compound & space group & case & theory & remark & result \\
\hline
C$_{4}$H$_{5}$N$_{3}$O$_{2}$ & P2$_{1}$/c & - & r2SCAN+rVV10 & - & energy above the hull (EAH) 243 meV/atom; cohesive energy per atom 4.77 eV per atom; mass density 1.59 g/cm3 \\
ErAl2Ge2 & P-3m1 & - & r2SCAN & 4f levels left out & calculated band-gap energy 0.00 eV \\
Nb$_{12}$Pd$_{3}$In & Pmmm & - & r2SCAN & - & maximum ρλ over the transport axes 21.8 ×10⁻¹⁶ Ω m² \\
LaTaN$_{2}$O & P3$_{2}$21 & - & HSE06 & - & volume per atom 13.2 Å³/atom \\
PrRh2P2 & P4/nmm & - & r2SCAN & - & Pr-5d N(E$_{F}$) per eV per Pr atom 0.54; Rh-4d N(E$_{F}$) per eV per Rh atom 0.54; P-3p N(E$_{F}$) per eV per P atom 0.25 \\
Ni3Cu & Cmmm & - & r2SCAN & - & maximum ρλ over the transport axes 6.98 ×10⁻¹⁶ Ω m²; spin polarisation of the current 36 % \\
Ti$_{4}$BTe$_{2}$ & I4/m & - & r2SCAN & - & Te 5p electron count per atom (filled states) 4.5; occupied Te 5p band centre relative to E$_{F}$ -4.46 eV \\
InGa$_{2}$N$_{3}$ & Cmc2$_{1}$ & - & r2SCAN & - & nearest-neighbour Ga–N distance 1.95 angstrom; nearest-neighbour In–N distance 2.16 angstrom \\
Co$_{3}$Ni$_{7}$ & Amm2 & - & r2SCAN & - & Co 3d electron count per atom (filled states) 7.7; occupied Co 3d band centre relative to E$_{F}$ -3.08 eV; Ni 3d electron count per atom (filled states) 8.8; occupied Ni 3d band centre relative to E$_{F}$ -2.43 eV \\
Ti3VN4 & Pm-3m & - & r2SCAN & - & nearest-neighbour Ti–N distance 2.11 angstrom; nearest-neighbour V–N distance 2.11 angstrom \\
C$_{3}$H$_{9}$NOSi & P2$_{1}$/c & - & r2SCAN+rVV10 & - & electric field gradient V$_{zz}$ at N 10.7 ×10²¹ V/m²; (V$_{xx}$ − V$_{yy}$)/V$_{zz}$ at the N site 0.96; unsigned quadrupole coupling constant (QCC) of N 5.27 MHz; highest ν$_{NQR}$(N) 5.22 MHz; electric field gradient V$_{zz}$ at Si 5.14 ×10²¹ V/m²; (V$_{xx}$ − V$_{yy}$)/V$_{zz}$ at the Si site 0.10 \\
Co$_{5}$Ir & C2/m & - & r2SCAN & - & ω$_{p}$ 6.25 eV; rms Fermi velocity ⟨v_F²⟩^(1/2) 4.54 ×10⁵ m/s; ρ·λ 6.99 ×10⁻¹⁶ Ω m²; minimum unscreened plasma frequency 6.12 eV; maximum plasma frequency 6.39 eV; ρλ product along the best axis 6.16 ×10⁻¹⁶ Ω m² \\
Mg$_{2}$FePtO$_{6}$ & R3 & - & r2SCAN+U & - & averaged Mg self-IFC 149 N/m; averaged Fe self-IFC 225 N/m; averaged Pt self-IFC 707 N/m; averaged O self-IFC 203 N/m \\
Lu$_{4}$Hf$_{3}$O$_{12}$ & P$\bar{1}$ & electrons & r2SCAN with spin–orbit coupling & - & peak thermoelectric power factor per relaxation time at 300 K 9.9 ×10¹⁰ W/(m K² s); peak thermoelectric power factor per relaxation time at 600 K 18 ×10¹⁰ W/(m K² s); peak thermoelectric power factor per relaxation time at 900 K 21 ×10¹⁰ W/(m K² s) \\
Rb$_{2}$SrSn$_{2}$S$_{4}$ & C2/m & - & SG4 & - & electron effective mass m* 0.42 m_e \\
Pd$_{2}$Si$_{0.238}$As$_{0.762}$ & P$\bar{6}$2m & random alloy & r2SCAN & - & mixing energy -5.8 meV/atom; enthalpic interaction parameter -0.097 eV per shared site; mass density 10.01 g/cm3; volume in excess of the Vegard's law prediction 0.2 % \\